First-principles data

## rhombohedral InAuPd [R-3m, No. 166], (11-20) slab, 8.8 Å thick film
DFT-r2SCAN results
surface energy: 0.82 J/m²

## hexagonal ZrDyB4 [P6/mmm, No. 191], (10-12) slab
DFT-r2SCAN results
surface energy: 2.41 J/m²